DFT results

When electrons in tetragonal AgCuInGaTe4 (space group I-4) is calculated with HSE06 with spin–orbit coupling, the Seebeck coefficient (1e+18 cm⁻³ doping, 900 K) is -376 μV/K, the Seebeck coefficient (1e+19 cm⁻³ doping, 900 K) is -209 μV/K and the Seebeck coefficient (1e+20 cm⁻³ doping, 900 K) is -134 μV/K.
When electrons in monoclinic MgSiAsP (space group Cc) is calculated with r2SCAN with spin–orbit coupling, the Seebeck coefficient (1e+18 cm⁻³ doping, 900 K) is -528 μV/K, the Seebeck coefficient (1e+19 cm⁻³ doping, 900 K) is -334 μV/K and the Seebeck coefficient (1e+20 cm⁻³ doping, 900 K) is -173 μV/K.